[r2SCAN meta-GGA] tetragonal WRu in P4/mmm: unit-cell volume (Z = 1) = 29.46 Å³, volume per atom = 14.73 Å³
[DFT (PBEsol)] HfTi in Cm: unit cell volume = 230.8 Å³, number of atoms in the cell = 12
[PET-OMat-S (machine-learned potential)] LiNbTeO6 in R3: unit cell volume (hexagonal axes, Z = 3) = 320.2 Å³
[optB88-vdW] hexagonal WSeTe in P6̄m2: cell volume (6 atoms) = 145.2 Å³, volume per atom = 24.20 Å³
[PBE+D3(BJ)] 1T-hafnium disulfide in P3̄m1: volume of the unit cell = 64.53 Å³, number of formula units Z = 1, volume per atom = 21.51 Å³
[PET-OMAD-S+D3(BJ) (machine-learned potential)] trigonal RbBaSbCl₆ in P312 (remark: doubtful: it relaxed to a cell whose proportions differ from the given one's by over 8%): volume of the unit cell = 303.6 Å³, number of formula units Z = 1
[DFT (PBEsol)] hexagonal Pd₃Ni₃Ge₂Si in P6̄2m: unit cell volume = 115.8 Å³, number of atoms in the cell = 9, volume per atom = 12.86 Å³
[DFT (PBEsol)] orthorhombic Ir₅Rh in Amm2: conventional cell volume (Z = 2) = 168.2 Å³
[HSE06 hybrid DFT] La3FeIn in P4mm: cell volume = 147.2 Å³, number of atoms in the cell = 5, volume per atom = 29.43 Å³
[DFT (PBE)] rhombohedral MgZrN₂ in R3̄m: unit cell volume (hexagonal axes, 12 atoms) = 139.1 Å³
[PET-OMat-S+D3(BJ) (machine-learned potential)] BaSrTe2 in P4/mmm: unit-cell volume = 159.1 Å³, number of formula units Z = 1
[r2SCAN meta-GGA] orthorhombic AuGaSiO₅ in Pnma: unit cell volume = 369.3 Å³, number of atoms in the cell = 32
[r2SCAN meta-GGA] YPd2Zn in Pmmn: unit cell volume (Z = 2) = 143.4 Å³, volume per atom = 17.92 Å³
[r2SCAN+rVV10] rhombohedral Pt₃TeS₄Se in R3: unit cell volume (hexagonal axes) = 544.3 Å³, number of formula units Z = 3
[r2SCAN meta-GGA] cubic manganese in Fm3̄m: unit cell volume = 41.81 Å³, number of atoms in the cell = 4
[DFT (PBEsol)] Zr3Cu5 in P4/mmm: conventional cell volume = 123.2 Å³, number of formula units Z = 1
[WC] cubic RuPtAgAl in F4̄3m: conventional cell volume = 235.4 Å³, number of atoms in the cell = 16, volume per atom = 14.72 Å³
[LAK] tetragonal LaAuSb₂ in P4/nmm: unit-cell volume = 224.4 Å³, number of formula units Z = 2
[PET-MAD-S 1.6 (machine-learned potential)] BaAuSeF in P4/nmm: cell volume V = 179.4 Å³, number of atoms in the cell = 8
[r2SCAN meta-GGA] tetragonal CaCu₂SiSe₄ in I4̄2m: unit cell volume (16 atoms) = 369.4 Å³
[r2SCAN meta-GGA] monoclinic In₄Al₂NSb₅ in Pm: cell volume = 351.6 Å³, number of formula units Z = 1
[DFT-LDA] rhombohedral AlB in R3̄m: conventional cell volume (hexagonal axes, 12 atoms) = 124.7 Å³
[r2SCAN+rVV10] RbTl4Cl5 in C2/m: unit-cell volume (40 atoms) = 1356 Å³
[DFT (PBEsol)] orthorhombic Ta₅W in Cmmm: cell volume = 207.2 Å³, number of formula units Z = 2
[DFT (PBE)] hexagonal ordered Co₂Ge₀.₅Si₀.₅ in P6̄m2: cell volume V = 66.72 Å³, number of atoms in the cell = 6
[DFT-LDA] anti-CdI2-type ditungsten carbide: unit cell volume (Z = 1) = 36.52 Å³
[DFT (PBE)] cubic Cs₂PdI₆ in Fm3̄m: cell volume V (Z = 4) = 1628 Å³
[HSE06 hybrid DFT] Sc3ZnIn2 in P4/mmm: cell volume V = 126.7 Å³, number of formula units Z = 1
[r2SCAN+U] cubic ErVF₆ in Fm3̄m: cell volume = 543.4 Å³, number of atoms in the cell = 32, volume per atom = 16.98 Å³
[DFT (PBEsol)] anti-B-sesquioxide-type magnesium nitride in C2/m: unit cell volume = 347.1 Å³, number of atoms in the cell = 30
[r2SCAN+U] orthorhombic Sr₂NiCrO₅ in Ima2: unit cell volume (Z = 4) = 466.6 Å³, volume per atom = 12.96 Å³
[r2SCAN meta-GGA] cubic K₃Ir₄Sb₄ in I4̄3m: unit cell volume = 532.6 Å³, number of atoms in the cell = 22